Crystal & Space group & Functional & Electric field gradient Vzz at the Cl site [10²¹ V/m²] & EFG asymmetry parameter η at Cl & ³⁵Cl NQR frequency [MHz] & Magnitude of the quadrupole coupling constant (QCC) of ³⁵Cl [MHz] \\
\hline
CNCl (chlorine cyanide) & Pmmn, No. 59 & r2SCAN & 41.40 & 0.01 & 40.90 & 81.79 \\